[r2SCAN] tetragonal Rh₂HfIn intermetallic in P4/mmm: states at the Fermi level = 0.40 per eV per atom